Simulation summary

Formula & Symmetry & System & Theory & Vacuum work function [eV] \\
\hline
DyTaN2 & Pnma & (112) surface & r²SCAN & 3.6 \\
Rh2B & Pnnm & (001) surface, 9.4 Å film & HSE & 5.0 \\
(131)-oriented MnCaB$_4$ surface & Cmmm, #65 & - & r²SCAN & 3.7 \\
(110)-oriented SnGaNi surface & F-43m, #216 & non-spin-polarized & r²SCAN & 4.6 \\
(111)-oriented Sn$_2$Cu surface & Fm-3m, #225 & 18.5 Å thin film & OFR2 & 4.2 \\
(100)-oriented Ga$_3$Fe$_3$Mn$_2$ surface & Pmmm, #47 & FeGa$_3$-terminated, with Mn$_2$Fe$_2$ beneath & r²SCAN & 4.5 \\
Cu5Sn2S7 & C2 & (20-1) surface, ending in half a plane of Cu over S & r²SCAN & 5.5 \\
(110)-oriented Cu$_2$HfSc$_3$ surface & P4/mmm, #123 & 9.0 Å thin film & HSE & 3.4 \\
ReNbS$_4$ & P-1, #2 & isolated sheet, 1 ML & LDA & 6.0 \\
Al$_3$Mn & - & (100)-oriented slab, with a thickness of about 9 Å & GGA-PBEsol & 4.1 \\
(101)-oriented Sn$_4$Y$_5$ surface & Pnma, #62 & - & r²SCAN & 3.9 \\
(013)-oriented NiCo$_2$Ge$_2$ surface & Pmma, #51 & - & r²SCAN & 4.7 \\